DFT results

formula; symmetry; theory; result
Ge2PdRhY; P4/nmm, no. 129; r²SCAN; ρλ along the worst axis 27.1 ×10⁻¹⁶ Ω m²
Y2Mn2B2C; C2/m; r²SCAN; "ρλ along the worst axis 33.0 ×10⁻¹⁶ Ω m²; spin polarization of the current 44 %"
As2Co2NSr2; C2/m, no. 12; r²SCAN; ρλ along the worst axis 62.2 ×10⁻¹⁶ Ω m²
AgErMg; P-62m, no. 189; r²SCAN; ρλ along the worst axis 21.4 ×10⁻¹⁶ Ω m²
Al3HfIr2; Pmc21, no. 26; r²SCAN; ρλ along the worst axis 30.5 ×10⁻¹⁶ Ω m²
Al2C2Cr3Ta; P3m1, no. 156; r²SCAN; ρλ along the worst axis 141 ×10⁻¹⁶ Ω m²
V2Cr3Si3; Ibam; r²SCAN; ρλ along the worst axis 36.4 ×10⁻¹⁶ Ω m²
P2Si2Ti5; Cmce, no. 64; r²SCAN; ρλ along the worst axis 46.9 ×10⁻¹⁶ Ω m²